First-principles data

r²SCAN gives the (100) surface plane of Ba5ZrN4F2 (space group Amm2, #38) (terminated by Ba2N over ZrN2, from the bulk band edges) (remark: The ionisation energy lies outside the usual range, so it may be wrong) a surface electron affinity of 0.50 eV.